crystal, space group, theory, result
Cu1 Hf1 Ir1 Rh1, Pmmm, DFT (r2SCAN), field gradient's asymmetry (Hf) 0.73; field gradient Vzz (Rh) -7.00 ×10²¹ V/m²; field gradient's asymmetry (Rh) 0.34
Zr4AuC2P, P-6m2, DFT (r2SCAN), field gradient's asymmetry (C) 0.00; field gradient Vzz (P) -0.81 ×10²¹ V/m²; field gradient's asymmetry (P) 0.00
Al1 Pt6 Ta1, P4/mmm, DFT (r2SCAN), field gradient's asymmetry (Ta) 0.00; field gradient Vzz (Al) 0.16 ×10²¹ V/m²; field gradient's asymmetry (Al) 0.00
B1 Ir1 Pt1, P2₁/m, DFT (r2SCAN), field gradient's asymmetry (B) 0.01